fergusonite cerium niobate, (110) facet, CeO termination above O
functional: r2SCAN+U
vertical relaxation of surface oxygen (negative towards the centre of the slab): 0.17 angstrom
vertical relaxation of surface cerium (negative towards the centre of the slab): -0.28 angstrom

lithium hexafluorotantalate (space group R-3, rhombohedral), (01-12) facet, F termination above 2 F
functional: DFT (r2SCAN)
vertical relaxation of surface fluorine (negative towards the centre of the slab): 0.10 angstrom

CoFe3 (space group Immm, orthorhombic), (101) facet, half a plane of Fe termination above Fe and Co
functional: DFT (r2SCAN)
vertical relaxation of surface iron (negative towards the centre of the slab): -0.13 angstrom

SnV4S8 (space group F-43m), (110) surface, ending in S (out of VS) over half a plane of S, V (out of VS), SnV2S4, VS, 2 S, VS and SnV2S4
functional: DFT (r2SCAN)
vertical relaxation of surface sulfur (negative towards the centre of the slab): -0.08 angstrom

scheelite-type calcium selenate, (112) facet, O termination above O, O and O
functional: DFT (r2SCAN)
vertical relaxation of surface oxygen (negative towards the centre of the slab): 0.13 angstrom

cubic strontium disilicide, (210) facet, Si termination above Si and Si
functional: DFT (r2SCAN)
vertical relaxation of surface silicon (negative towards the centre of the slab): -0.16 angstrom

BaGe5 (space group Imma, orthorhombic), (001) facet, Ba termination above 2 Ge
functional: DFT (r2SCAN)
vertical relaxation of surface barium (negative towards the centre of the slab): -0.28 angstrom

Sn2Al2Sr3 (space group Immm, orthorhombic), (101) facet, half a plane of Sr termination above Sn
functional: DFT (r2SCAN)
vertical relaxation of surface strontium (negative towards the centre of the slab): -0.01 angstrom